{"formula": "Bi₈Se", "sg": "P3̄m1", "xc": "r²SCAN+rVV10", "net magnetic moment [μB per formula unit]": 0.00}
{"formula": "Rb2Tl7Cl9", "sg": "Amm2", "xc": "r²SCAN+rVV10", "net magnetic moment [μB per formula unit]": 0.00}
{"formula": "Li₃MnAl₂NbO₇", "sg": "R3m", "xc": "r²SCAN+U", "net magnetic moment [μB per formula unit]": 0.00}
{"formula": "RhF2", "sg": "P21/c", "xc": "r2SCAN", "net magnetic moment [μB per formula unit]": 0.00}
{"formula": "tetraindium triselenide", "sg": "Pnnm", "xc": "HSEsol", "net magnetic moment [μB per formula unit]": 0.00}
{"formula": "iridium diphosphide", "sg": "C2/c", "xc": "r2SCAN", "net magnetic moment [μB per formula unit]": 0.00}
{"formula": "Cs4SnF6", "sg": "C2", "xc": "r²SCAN+rVV10", "net magnetic moment [μB per formula unit]": 0.00}
{"formula": "PdSi₁₂As₆", "sg": "R3̄", "xc": "r2SCAN", "net magnetic moment [μB per formula unit]": 0.00}
{"formula": "Fe₂(OH)F₅", "sg": "C2", "xc": "r²SCAN+U", "net magnetic moment [μB per formula unit]": 0.00}
{"formula": "CaAuTlIn", "sg": "Pmma", "xc": "r2SCAN", "net magnetic moment [μB per formula unit]": 0.00}
{"formula": "Na2Li9Ti19WB48", "sg": "P6mm", "xc": "r2SCAN", "net magnetic moment [μB per formula unit]": 0.00}
{"formula": "SrZnPH", "sg": "P4/nmm", "xc": "PBE", "net magnetic moment [μB per formula unit]": 0.00}